Computed values

- Sn<sub>4</sub>ZnSe<sub>5</sub> [I4/mmm]: BLYP volume of the conventional unit cell 591.0 Å³, number of formula units Z 2
- SrCaFePbO<sub>6</sub> [F-43m]: CHGNet 0.3.0 (machine-learned potential) volume of the conventional unit cell (40 atoms) 541.1 Å³